Computed values

| Formula | Symmetry | Case | Functional | Remark | Result |
|---|---|---|---|---|---|
| D022 Pd3Ta | I4/mmm, no. 139 | +3.6% uniaxial strain along [100] | GGA-PBEsol | - | lowest Γ-point phonon frequency excluding acoustic modes (imaginary reported as negative) 119.2 1/cm |
| Ibam Ba2ZnAs2(010) on R-3c TeO3(10-11) | - | - | r2SCAN+rVV10 with HSE06 band edges | - | valence band step from TeO3 to Ba2ZnAs2 3.01 eV; conduction band step from TeO3 to Ba2ZnAs2 0.98 eV |
| monoclinic Co3Se4 | - | - | r2SCAN+rVV10 | - | maximum local magnetic moment 2.04 μ_B; μ0M 0.00 T; magnitude of the spin polarization at the Fermi level 0.00 %; E(lowest non-FM order) − E(FM) -63 meV per magnetic atom |
| Li2CdSn | Fm-3m | - | r²SCAN | - | G 17.1 GPa; Young modulus 44.9 GPa; ν 0.31; mass density 5.47 g cm⁻³; bulk modulus (K) 40.0 GPa; universal anisotropic index 15 |
| C13H9N5O2 | P-1, no. 2 | - | r2SCAN+rVV10 | - | bulk modulus B 15 GPa |
| Ba2LaNbO6 | C2/m | electrons | r2SCAN + spin-orbit coupling | - | maximum S²σ/τ at room temperature 18 ×10¹⁰ W/(m K² s); maximum S²σ/τ at 600 K 49 ×10¹⁰ W/(m K² s); maximum S²σ/τ at 900 K 74 ×10¹⁰ W/(m K² s) |
| Al3CuAs2Se2 | P-4m2, no. 115 | - | r2SCAN shifted to the HSE06 gap | - | calculated absorption onset relative to the band gap 0.21 eV; energy at which direct absorption first reaches 10 per micrometre 3.45 eV; direct absorption coefficient at 589 nm 0.46 per μm; ideal PCE at 0.5 μm absorber thickness (direct transitions only) 16.4 % |
| Ag2SrSiS3Se | P1, no. 1 | - | r²SCAN | - | volume per atom 22.8 A^3/atom |
| MgSr3GeN4 | Pnna, no. 52 | at 300 K | r²SCAN | - | phononic part of the thermal conductivity for heat flow along the crystallographic a axis 4.0 W/m·K; b-direction phonon thermal conductivity kph 4.1 W/m·K; LTC along the c-axis 3.2 W/m·K |
| CsSbClF3 | I-42m, no. 121 | - | r2SCAN shifted to the HSE06 gap | - | RI at 589 nm (polarization ⊥ c) 1.79; nc(589 nm) 1.61 |
| Ni9Ge | P4/m | (111) surface | r²SCAN | - | specific surface energy 2.22 J/m^2 |
| Zn2AgRh | P4/mmm, no. 123 | - | r²SCAN | - | ρλ along the worst axis 13.0 ×10⁻¹⁶ Ω m² |
| Sm3Sb5O12 | I-43m, no. 217 | - | r²SCAN | - | bulk modulus B 68 GPa |
| Pt2NiSc3 | P4/mmm, no. 123 | - | r²SCAN | - | N(EF) including spin-orbit coupling 0.61 per eV per atom; E_coh (SOC) 5.49 eV atom⁻¹ |
| alpha-Ti4Bi2O11 | - | Vac_Ti defect, site 8f at 0.15 0.26 0.02, in the growth that favours it most | r2SCAN with HSE06 band edges | further charges may be stable | defect formation energy at mid-gap 2.85 eV |
| Zn2SnSiP4 | I-4 | at 600 K | r²SCAN | - | lattice contribution to the thermal conductivity along a within one grain of size 100 nm 4.7 W/m·K; intragranular κ_lat along the b axis (grain size 100 nm) 4.7 W/m·K; κL along c in a single 100 nm grain 4.1 W/m·K |
| RuCo3Y2 | R-3m, no. 166 | - | r²SCAN | - | plasma frequency 3.38 eV; vF,rms 3.81 ×10⁵ m/s; bulk resistivity × electron mean free path 17.8 ×10⁻¹⁶ Ω m²; lowest plasma frequency ωp 3.12 eV; ωp,max 3.84 eV; figure of merit ρλ along the optimal transport axis 14.4 ×10⁻¹⁶ Ω m² |
| ScYO3 | Pnma, no. 62 | Vac_Y defect | r2SCAN with HSE06 band edges | - | spectral width of the emission at room temperature (e⁻ capture, initial q = -2) 0.67 eV |
| PdPtCu2 | Cmmm | - | r²SCAN | - | heat of formation -0.14 eV atom⁻¹ |
| InPtF6 | C2/m, no. 12 | - | r2SCAN+rVV10 shifted to the HSE06 gap | - | n∞ 1.67; high-frequency dielectric constant 2.80; optical constant n at 589 nm 1.70; Δn(λ → ∞) 0.111; Δn(589 nm) 0.133; Abbe value 31 |
| AuAg7Pd4 (-121) | P1, no. 1 | - | r2SCAN+rVV10 | - | specific surface energy 1.40 J/m^2 |
| BiGd6O12 (0001) | R-3, no. 148 | outermost layer 3 O, subsurface 3 O and 3 Gd | r²SCAN | - | E_vac − EF 5.98 eV |
| ZnCuRhBa | R3m, no. 160 | - | r²SCAN | - | superconducting critical temperature Tc at μ* = 0.10 0.24 K; superconducting critical temperature Tc at μ* = 0.16 0.00 K |
| Rh3NiRu4P4 | P-43m, no. 215 | - | GGA-PBEsol | - | lowest Γ-point phonon frequency excluding acoustic modes (imaginary reported as negative) 84.24 1/cm |